When a-Co86B14 is calculated with DFT-r2SCAN (remark: a learned potential made the glass), the harmonic phonon specific heat at 500 K is 0.455 J/(g K) and the harmonic phonon specific heat at 600 K is 0.461 J/(g K). We ran DFT-r2SCAN on a-Fe78Si13B9 (remark: a learned potential made the glass) and found that its harmonic phonon specific heat at 500 K is 0.491 J/(g K) and its harmonic phonon specific heat at 600 K is 0.498 J/(g K). We ran r2SCAN+rVV10 on amorphous Ga43Sn26In25W6 oxide (remark: a learned potential made the glass) and found that its harmonic phonon specific heat at 500 K is 0.470 J/(g K) and its harmonic phonon specific heat at 600 K is 0.487 J/(g K). We ran r2SCAN+rVV10 on amorphous Ta67Ge24Ba9 oxide (remark: a learned potential made the glass) and found that its harmonic phonon specific heat at 500 K is 0.379 J/(g K) and its harmonic phonon specific heat at 600 K is 0.393 J/(g K). When non-crystalline Si0.68Y0.2Al0.12O0.57N0.85 is calculated with r2SCAN+rVV10 (remark: a learned potential made the glass), the harmonic phonon specific heat at 100 K is 0.190 J/(g K), the harmonic phonon specific heat at 150 K is 0.318 J/(g K), the harmonic phonon specific heat at 200 K is 0.430 J/(g K), the harmonic phonon specific heat at 250 K is 0.525 J/(g K), the harmonic phonon specific heat at 300 K is 0.604 J/(g K) and the harmonic phonon specific heat at 400 K is 0.719 J/(g K). When amorphous Hf54Si24Ti11Zr11 oxide is calculated with r2SCAN+rVV10 (remark: a learned potential made the glass), the harmonic phonon specific heat at 100 K is 0.140 J/(g K), the harmonic phonon specific heat at 150 K is 0.214 J/(g K), the harmonic phonon specific heat at 200 K is 0.273 J/(g K), the harmonic phonon specific heat at 250 K is 0.319 J/(g K), the harmonic phonon specific heat at 300 K is 0.354 J/(g K) and the harmonic phonon specific heat at 400 K is 0.401 J/(g K). We ran r2SCAN+rVV10 on non-crystalline Te58Se22Ge20 (remark: a learned potential made the glass) and found that its harmonic phonon specific heat at 500 K is 0.232 J/(g K) and its harmonic phonon specific heat at 600 K is 0.233 J/(g K). When amorphous Co77Y23 is calculated with DFT-r2SCAN (remark: a learned potential made the glass), the harmonic phonon specific heat at 100 K is 0.244 J/(g K), the harmonic phonon specific heat at 150 K is 0.305 J/(g K), the harmonic phonon specific heat at 200 K is 0.334 J/(g K), the harmonic phonon specific heat at 250 K is 0.349 J/(g K), the harmonic phonon specific heat at 300 K is 0.357 J/(g K) and the harmonic phonon specific heat at 400 K is 0.367 J/(g K).